{"compound": "Cs2MnSe3", "space_group": "Cmcm", "method": "r²SCAN with spin–orbit coupling", "spin magnetisation [T]": 0.18}
{"compound": "MgCdCr4Se8", "space_group": "F-43m", "method": "r²SCAN with spin–orbit coupling", "spin magnetisation [T]": 0.45}